We ran hybrid DFT (HSE06) on phosphorus on the indium site (PIn) in ordered In0.5Al0.5P in P-4m2, tetragonal and found that its emission FWHM at 300 K for electron capture in charge state +2 is 0.30 eV.
We ran r²SCAN with spin-orbit coupling on GaCdAgBaPo4 in I-4, tetragonal and found that its E_inv (r2SCAN, negative for inverted bands) is -0.81 eV.
When MgAg4F7 in C2/m, monoclinic is calculated with DFT (r2SCAN), the principal component of the electric field gradient at the magnesium site is -1.46 ×10²¹ V/m², the η of the EFG at Mg is 0.73, the abs(C_Q) for Mg is 7.03 MHz and the highest nuclear quadrupole resonance frequency of magnesium is 1.94 MHz.
When ordered InSe0.5S0.5 in R3m, rhombohedral is calculated with HSE06+D3(BJ), the calculated band gap is 1.43 eV.
We ran r²SCAN+rVV10 with HSE06 band edges on antimony on the gallium site (SbGa) in ordered Ga0.25Al0.75Sb in P-43m, cubic (at the defect's most favorable μ limit) (remark: further charges may be stable) and found that its formation energy (charge +2, Fermi level at VBM) is 0.43 eV, its formation energy (charge +1, Fermi level at VBM) is 0.81 eV and its formation energy (charge 0, Fermi level at VBM) is 1.58 eV.
We ran r²SCAN+U on Na3Li2PuO6 in C2/m and found that its Pu 6d electron count per atom (filled states) is 1.7, its occupied Pu 6d band center relative to the valence band maximum is -3.18 eV, its Pu 5f electron count per atom (filled states) is 4.7, its occupied Pu 5f band center relative to the valence band maximum is -1.71 eV, its O 2p electron count per atom (filled states) is 4.8 and its occupied O 2p band center relative to the valence band maximum is -1.77 eV.
When a film of TiAl on H-terminated diamond (100) is calculated with r²SCAN with HSE06 band edges (remark: this method failed its lab check), the electron Schottky barrier is 3.86 eV and the hole Schottky barrier is 1.43 eV.
When thulium incorporated on the calcium sublattice (TmCa) in GaBiCa2O6 in P2_1/c, monoclinic (chemical potential limit: equilibrium with host decomposition phases) is calculated with r²SCAN with HSE06 band edges (remark: further charges may be stable), the formation energy (charge +1, Fermi level at VBM) is -1.59 eV and the formation energy (charge 0, Fermi level at VBM) is 1.14 eV.
We ran DFT (r2SCAN) on Zn2Mg6Sr in P4/mmm, tetragonal and found that its elastic constant C11 is 50.1 GPa, its elastic constant C12 is 31.2 GPa, its elastic constant C13 is 37.8 GPa, its elastic constant C33 is 44.3 GPa, its elastic constant C44 is 36.6 GPa and its elastic constant C66 is 31.9 GPa.
When MgY2GeO6 in R-3 is calculated with DFT (PBEsol), the wavenumber of the lowest-lying optical phonon at the Brillouin zone centre (negative if imaginary) is 83.35 cm^-1, the relative permittivity ε_r (electronic contribution, averaged over directions) is 4.324, the long-wavelength refractive index n_∞ averaged over polarisation directions is 2.079 and the optical birefringence (extraordinary minus ordinary) is -0.047.
We ran DFT (r2SCAN) on TaLi4O4 in I4/m, tetragonal and found that its calculated density is 4.77 g/cc, its ΔE vs. competing phases is 105 meV atom⁻¹, its energy of cohesion is 5.22 eV/atom and its density of states at the Fermi energy is 0.03 per eV per atom.
When Y3O3S in R-3, rhombohedral is calculated with DFT (r2SCAN), the r.m.s. amplitude of thermal vibration of Y along the c-axis at T = 298 K is 0.068 angstrom, the rms vibrational amplitude of yttrium in a direction perpendicular to c at 298 K is 0.066 angstrom, the r.m.s. amplitude of thermal vibration of O along the c-axis at T = 298 K is 0.076 angstrom, the rms vibrational amplitude of oxygen in a direction perpendicular to c at 298 K is 0.076 angstrom, the r.m.s. amplitude of thermal vibration of S along the c-axis at T = 298 K is 0.069 angstrom and the rms vibrational amplitude of sulfur in a direction perpendicular to c at 298 K is 0.077 angstrom.
We ran DFT (r2SCAN) on La4O4S3 in Amm2, orthorhombic (remark: signs depend on the cell's orientation) and found that its piezoelectric matrix element d15 (strain-charge form) is 30.0 pC/N, its piezoelectric matrix element d24 (strain-charge form) is -2.6 pC/N, its piezoelectric matrix element d31 (strain-charge form) is 0.7 pC/N, its piezoelectric matrix element d32 (strain-charge form) is -0.7 pC/N and its piezoelectric matrix element d33 (strain-charge form) is 0.0 pC/N.
We ran r²SCAN+rVV10 on NbInKCl6 in P-31c, trigonal and found that its distance to the convex hull is 106 meV atom⁻¹, its energy of cohesion is 3.64 eV/atom and its calculated density is 2.84 g/cc.
We ran DFT (r2SCAN) on indium orthoniobate in Pnc2, orthorhombic (temperature: 600 K) and found that its 3rd-order/2nd-order force ratio in percent for thermal displacements with classical statistics is 20, its % of heat-carrying phonon scattering from 4ph processes is 7 and its 100 × κ_C/(κ_P + κ_C) is 13.
When ZrCu3Se4 in P-43m, cubic is calculated with DFT (r2SCAN), the formation enthalpy is -0.63 eV/atom.
When Zn3Mn2Cr4C3 in C2/c, monoclinic is calculated with DFT (r2SCAN), the magnetic moment per atom is 0.48 Bohr magnetons per atom.
We ran r²SCAN+D4 on the (101) surface of HBr in Pnma and found that its surface energy is 0.10 J/m^2.
When C7H8N4Te in P2_1, monoclinic is calculated with vdW-DF, the calculated smallest direct gap is 1.629 eV.
When Cu2PdSr in R-3m, rhombohedral (constrained to the SrAgCu2 lattice) is calculated with LDA+SOC (remark: doubtful), the DOS within ~0.2 eV of E_F is 0.391 states/eV per atom.
When tetragonal Pt2Si (101) on a rhombohedral AlF3 (01-12) substrate is calculated with r²SCAN+rVV10 (remark: this method failed a lab check: work of separation), the work per unit area to separate the interface into two free surfaces is 0.31 J/m^2.
We ran r²SCAN+rVV10 on Ti3LiSe6 in P-3m1, trigonal (remark: metallic, and in good metals electrons carry most of the heat) and found that its K/μ is 1.36, its v_l is 3.91 km/s, its transverse speed of sound is 2.39 km/s, its average elastic wave velocity v_m is 2.63 km/s, its Debye temperature is 286 K and its κ_min is 0.64 W/(m K).
When the Pd (111)/CaF2 (110) interface is calculated with r²SCAN+rVV10, the interfacial distance is 2.58 angstrom.
When MnSb2SiO6 in P-1, triclinic is calculated with r²SCAN+U, the cell volume per atom is 16.3 Å3/atom.